Ca2ScVO6 (P2_1/c) by DFT-r2SCAN -> hole band mass in a direction inclined at 12° to [100] 3.9 m0, valence-band hole effective mass at an angle of 12° to the reciprocal axis c* 4.9 m0, hole eff. mass (b direction) 5.9 m0
Ti3Fe2Ga3(10-10) slab (P-62m), terminated by Ga over Fe and, on the other side, terminated by TiGa over Ga by DFT-r2SCAN -> mean E_surf 1.65 J/m^2, mean surface stress (f_xx + f_yy)/2 (tension positive) 1.7 N/m
Sc3Pd4Zn (R-3m) by DFT-r2SCAN -> ΔH_f -0.8 eV/atom
Ag2NiRhO4 (P2/m) by r2SCAN+U -> average volume per atom 12 Å^3/atom
YGe2NbO8 (I-4m2) by DFT-r2SCAN -> shear modulus G 84.8 GPa, E-modulus 223 GPa, Poisson's ratio σ 0.31, density ρ 5.29 g cm⁻³, B 195 GPa, universal anisotropy index (5G_V/G_R + K_V/K_R − 6) 1.3
Pd2SnO6 (C2/m) by r2SCAN+rVV10 -> 11 component of the elastic stiffness tensor in Voigt notation 140 GPa, 12 component of the elastic stiffness tensor in Voigt notation 72.3 GPa, 13 component of the elastic stiffness tensor in Voigt notation 97.6 GPa, 22 component of the elastic stiffness tensor in Voigt notation 355 GPa, 23 component of the elastic stiffness tensor in Voigt notation 58.0 GPa, 33 component of the elastic stiffness tensor in Voigt notation 139 GPa
Cd2Ni3Si (R-3m), on the lattice of Mg2Ni3Si by DFT-HSE06 -> minimum optical phonon frequency ω_min at the Γ point (imaginary modes negative) 121.9 cm^-1
NaLi2SbBr6 (R-3) by DFT-PBEsol -> minimum optical phonon frequency ω_min at the Γ point (imaginary modes negative) 54.32 cm^-1, one-third of the trace of the high-frequency dielectric tensor 3.947, mean long-wavelength refractive index 1.987, birefringence n_∥ − n_⊥ relative to the optic axis -0.242
HfNbTe4 (P-3m1) by r2SCAN+rVV10 -> unscreened Drude plasma energy 2.76 eV, lowest principal unscreened plasma frequency 0.68 eV, lowest plasmon energy ħω_pl 17.92 eV, solar energy absorption of an opaque layer 56 %, light transmittance τ_v of a 10 nm layer 54 %, hyperbolic window width 0.17 eV
MgGe(BO3)2 (R-3) by DFT-r2SCAN -> ΔH_f -2.5 eV/atom
LaZrBiO6 (P312) by HSE06+BSE (remark: doubtful) -> binding energy of the first direct exciton 0.742 eV, refractive index at 589 nm including excitonic effects 2.227
CuInSnSe4 (I-4), temperature: 300 by Boltzmann equation in PET-MAD, on a structure that the potential relaxed and DFT didn't -> fractional contribution of the wave-like channel to κ_ph at T = 300 K from the BTE using a machine-learning potential (MLP) 1.10 %, relative weight of the four-phonon channel in the scattering of phonons that carry heat, from MLIP-based Boltzmann transport at 300 K 14.3 %, phonon mean free path at which the normalized cumulative κ_L reaches 0.5 (BTE with an MLFF, T = 300 K) 80.1 nm, 300 K lattice thermal conductivity (LTC) along a from the Peierls–Boltzmann equation using a machine-learned potential 3.87 W/mK, lattice contribution to the thermal conductivity along b at 300 K (Boltzmann transport, ML interatomic potential) 3.87 W/mK, c-axis phonon thermal conductivity κ_ph at T = 300 K (Boltzmann transport equation, MLFF) 5.75 W/mK